At the r2SCAN level, PbV3C [#63] (in the V3GeC lattice) shows a density of states within about 0.2 eV of the Fermi energy of 0.647 states/eV per atom.

According to OFR2, Mo2NbHf [#6] has a density of states within about 0.2 eV of the Fermi energy of 0.957 states/eV per atom and an avg. Fermi velocity vF of 4.499 10⁵ m/s.

At the HISS level, ZrVSn [P4/nmm] (on the lattice of ZrTiSn) shows a density of states within about 0.2 eV of the Fermi energy of 0.450 states/eV per atom.

According to PBEsol, Sn2Ir [#225] (biaxial ε∥ = +1.6%, (001) plane) has a density of states within about 0.2 eV of the Fermi energy of 0.442 states/eV per atom, an avg. Fermi velocity vF of 7.356 10⁵ m/s, an E_strain of 4.985 meV atom⁻¹ and an average of the two in-plane principal stresses (tension taken as positive) of 2.704 GPa.

According to SCAN+rVV10, Co4Mn3Fe [Im-3m] has a density of states within about 0.2 eV of the Fermi energy of 0.593 states/eV per atom, a degree of spin polarisation around EF of 71.28 % and a maximum site-projected spin moment of 3.049 μB.

According to MS-B86bl, Hf2PdPt3 [P4mm] (on the lattice of Hf2PdAu3) has a density of states within about 0.2 eV of the Fermi energy of 0.578 states/eV per atom.

At the r2SCAN level, PtZr2Mg [#99] shows a density of states within about 0.2 eV of the Fermi energy of 0.478 states/eV per atom and an avg. Fermi velocity vF of 5.147 10⁵ m/s.

At the PBEsol level, AgSn4 [Ccce] (remark: doubtful) shows a density of states within about 0.2 eV of the Fermi energy of 0.472 states/eV per atom.

According to LDA, MoHfS2Te2 [#156] has a density of states within about 0.2 eV of the Fermi energy of 0.445 states/eV per atom.

According to WC, PtTi3Hf2 [#166] has a density of states within about 0.2 eV of the Fermi energy of 1.305 states/eV per atom.

At the PBEsol+U level, AgScO [#129] shows a density of states within about 0.2 eV of the Fermi energy of 0.234 states/eV per atom.

According to PBEsol, SnB2VO6 [R-3] (-2.4% uniaxial strain along [0001], other dimensions held) has a density of states within about 0.2 eV of the Fermi energy of 0.504 states/eV per atom, a degree of spin polarisation around EF of 100 %, a maximum site-projected spin moment of 0.851 μB, an E_strain of 2.452 meV atom⁻¹ and an axial stress under uniaxial loading (tensile positive) of -2.898 GPa.

According to SCAN+rVV10, GaAl2MoSc2 [#12] has a density of states within about 0.2 eV of the Fermi energy of 0.704 states/eV per atom.

At the optB88-vdW level, a Ni5Ta(100) slab [#12] (15.2 Å thick film) shows a density of states within about 0.2 eV of the Fermi energy of 0.873 states/eV per atom.

At the WC level, GaAg2Rh [#123] shows a density of states within about 0.2 eV of the Fermi energy of 0.237 states/eV per atom and an avg. Fermi velocity vF of 6.351 10⁵ m/s.

At the AM05 level, a Fe2Sb3(10-11) slab [#167] (5.2 Å thick film) shows a density of states within about 0.2 eV of the Fermi energy of 0.937 states/eV per atom, a degree of spin polarisation around EF of -41.46 % and a maximum site-projected spin moment of 2.319 μB.

According to r2SCAN, Pt3Mg4 [#166] has a density of states within about 0.2 eV of the Fermi energy of 0.302 states/eV per atom.

According to HSE06, ZnNi4Sc [#216] (biaxial ε∥ = +1.5%, (001) plane) has a density of states within about 0.2 eV of the Fermi energy of 0.400 states/eV per atom, an E_strain of 3.619 meV atom⁻¹ and an average of the two in-plane principal stresses (tension taken as positive) of 3.027 GPa.

At the MS-B86bl level, InPd2Np2 [#127] (remark: not the ground state) shows a density of states within about 0.2 eV of the Fermi energy of 1.904 states/eV per atom, a degree of spin polarisation around EF of 73.01 % and a maximum site-projected spin moment of 3.644 μB.

At the PBEsol level, Y3CuN [#221] shows a density of states within about 0.2 eV of the Fermi energy of 1.258 states/eV per atom, a Hill shear modulus of 41.17 GPa, an aggregate Young's modulus Y (VRH) of 107.2 GPa, an elastic modulus C11 of 145.1 GPa, an elastic modulus C12 of 62.30 GPa and an elastic modulus C44 of 41.02 GPa.

At the PBEsol+SOC level, Ti3FeRh2 [P4/mmm] (on the lattice of Zr3FeRh2) shows a density of states within about 0.2 eV of the Fermi energy of 1.105 states/eV per atom, a maximum site-projected spin moment of 1.690 μB and a maximum absolute local orbital moment of 0.037 μB.

According to r2SCAN, InZnMo4C2 [#187] has a density of states within about 0.2 eV of the Fermi energy of 0.521 states/eV per atom.

According to r2SCAN-L, SnAgAuPd2 [#156] has a density of states within about 0.2 eV of the Fermi energy of 0.438 states/eV per atom.

At the WC level, GaPdCaBa [#160] shows a density of states within about 0.2 eV of the Fermi energy of 0.958 states/eV per atom.